Simulation summary

a photovoltaic cell's simulation (drift-diffusion, with HSE06's gap and AMSET on r2SCAN's bands) gives rhombohedral ordered In$_{0.5}$Ga$_{0.5}$Se (space group R3m, #160) (light: sun, lifetime: 1, gap: HSE06, bands: semilocal) a cell efficiency in sunlight of 15.1 %, an open-circuit voltage in sunlight of 0.61 V, a short-circuit current per watt in sunlight of 334 mA/W and a fill factor in sunlight of 74 %.